a hydrogen-like model (on r²SCAN's band mass) gives boron substituting for silicon (B_Si) in tetragonal Sn2GeSi (#122) (remark: a hydrogen-like estimate) a defect's deepest level, from the nearer band edge of 0.02 eV and a B's acceptor level above the valence-band top of 0.02 eV.

r²SCAN+rVV10, against HSE06's band edges predicts that Na on Cd's site in CdInPSe (R3m) has a defect's deepest level, from the nearer band edge of 0.40 eV and a dopant acceptor level above the valence-band top of 0.40 eV.

a hydrogen-like model (on r²SCAN+rVV10's band mass) gives a hydrogen interstitial defect (H_i) in orthorhombic Ca3PtSb2 (#62) (remark: a hydrogen-like estimate) a defect's deepest level, from the nearer band edge of 0.02 eV and a defect's acceptor level, above the valence-band top of 0.02 eV.

r²SCAN, against HSE06's band edges predicts that magnesium substituting for silicon (Mg_Si) in 24R-SiC has a defect's deepest level, from the nearer band edge of 1.20 eV.